{"compound": "CsO6ScSe2", "space_group": "Pnma", "method": "r²SCAN+rVV10", "unit cell volume (40 atoms) [Å³]": 669.6}
{"compound": "Ga5InPSb5", "space_group": "Pmm2", "method": "PET-OMat-S (machine-learned potential)", "unit cell volume (12 atoms) [Å³]": 352.4}
{"compound": "N2TaV", "space_group": "P3m1", "method": "GGA-PBEsol", "cell volume V [Å³]": 134.3, "number of formula units Z": 3}
{"compound": "GeC", "space_group": "P-4m2", "method": "r²SCAN", "cell volume [Å³]": 99.98, "number of formula units Z": 4, "volume per atom [Å³]": 12.50}
{"compound": "Mn3MoRu2", "space_group": "P4/mmm", "method": "PET-OMat-S (machine-learned potential)", "conventional cell volume (Z = 1) [Å³]": 81.62}
{"compound": "tsumoite (BiTe)", "method": "r²SCAN+rVV10", "unit cell volume [Å³]": 421.1, "number of formula units Z": 6, "volume per atom [Å³]": 35.09}
{"compound": "Pt2Ni3Ge2Si3", "space_group": "P3m1", "method": "r²SCAN", "volume of the conventional unit cell (10 atoms) [Å³]": 151.9}
{"compound": "Bi2Ge3O9", "space_group": "P6_3/m", "method": "r²SCAN", "cell volume [Å³]": 419.8, "number of atoms in the cell": 28, "volume per atom [Å³]": 14.99}
{"compound": "In2S6Zn3", "space_group": "P3m1", "method": "r²SCAN", "conventional cell volume [Å³]": 237.6, "number of atoms in the cell": 11}
{"compound": "Bi5ScSn3", "space_group": "P3m1", "method": "r²SCAN+rVV10", "cell volume [Å³]": 605.0, "number of atoms in the cell": 18}
{"compound": "Cs3F7Ti", "space_group": "P4/mbm", "method": "r²SCAN+rVV10", "unit cell volume (Z = 2) [Å³]": 430.5}
{"compound": "lonsdaleite Ge", "method": "GFN1-xTB (tight binding)", "unit-cell volume [Å³]": 97.39, "number of atoms in the cell": 4}
{"compound": "Au2KRbSSe", "space_group": "Amm2", "method": "HSE", "conventional cell volume [Å³]": 382.3, "number of formula units Z": 2}
{"compound": "AsKLi2", "space_group": "Pmmn", "method": "r²SCAN", "conventional cell volume [Å³]": 186.1, "number of atoms in the cell": 8, "volume per atom [Å³]": 23.26}
{"compound": "Na2O6TeTi", "space_group": "Fm-3m", "method": "MACE-MPA-0 (machine-learned potential)", "unit cell volume [Å³]": 471.5, "number of atoms in the cell": 40}
{"compound": "AlLaO", "space_group": "P4/nmm", "method": "r²SCAN", "volume of the unit cell (6 atoms) [Å³]": 135.4, "volume per atom [Å³]": 22.56}
{"compound": "AuSi3Sr", "space_group": "I4mm", "method": "r²SCAN", "cell volume (10 atoms) [Å³]": 193.9}
{"compound": "NaNiPu2S4", "space_group": "Cmcm", "method": "r²SCAN", "volume of the conventional unit cell [Å³]": 715.2, "number of formula units Z": 4}
{"compound": "RbBi3S5", "space_group": "Pnma", "method": "r²SCAN+rVV10", "unit cell volume [Å³]": 1008, "number of atoms in the cell": 36, "volume per atom [Å³]": 28.01}
{"compound": "FeMnNbSc", "space_group": "F-43m", "method": "GGA-PBEsol", "cell volume V (Z = 4) [Å³]": 225.5}
{"compound": "RhTe2", "space_group": "Pa-3", "method": "PET-OMat-S (machine-learned potential)", "cell volume V [Å³]": 277.6, "number of atoms in the cell": 12, "volume per atom [Å³]": 23.13}
{"compound": "half-Heusler HfRhSb", "space_group": "F-43m", "method": "rev-vdW-DF2", "cell volume V [Å³]": 245.9, "number of atoms in the cell": 12}
{"compound": "Ni2P2Sc", "space_group": "I4/mmm", "method": "PET-OMat-S (machine-learned potential)", "volume of the unit cell (10 atoms) [Å³]": 130.9}
{"compound": "ordered Mg0.75Zn0.25Te", "space_group": "P-43m", "method": "r²SCAN+rVV10", "cell volume V [Å³]": 256.3, "number of atoms in the cell": 8}
{"compound": "NbO6VZn", "space_group": "Cm", "method": "HSE", "unit cell volume (18 atoms) [Å³]": 211.3}
{"compound": "BLaNi4", "space_group": "P6/mmm", "method": "r²SCAN", "unit cell volume [Å³]": 154.6, "number of atoms in the cell": 12}
{"compound": "BCl4InS", "space_group": "F-43m", "method": "PET-MAD-S 1.6 (machine-learned potential)", "cell volume (28 atoms) [Å³]": 715.0, "volume per atom [Å³]": 25.54}
{"compound": "Al3Cu7", "space_group": "C2/m", "method": "r²SCAN", "conventional cell volume (20 atoms) [Å³]": 244.9, "volume per atom [Å³]": 12.25}
{"compound": "Bi2Mg8O11", "space_group": "Aem2", "method": "r²SCAN+U", "cell volume (Z = 4) [Å³]": 940.8, "volume per atom [Å³]": 11.20}
{"compound": "Ba2MgP2", "space_group": "Cmc2_1", "method": "GGA-PBEsol", "volume of the conventional unit cell [Å³]": 588.9, "number of formula units Z": 4}
{"compound": "SnGe2S2O4", "space_group": "P1", "method": "MACE-MPA-0+D3(BJ) (machine-learned potential)", "unit-cell volume (9 atoms) [Å³]": 158.2, "volume per atom [Å³]": 17.58}
{"compound": "Be3N4W", "space_group": "P6_3mc", "method": "r²SCAN", "cell volume V [Å³]": 142.7, "number of atoms in the cell": 16, "volume per atom [Å³]": 8.920}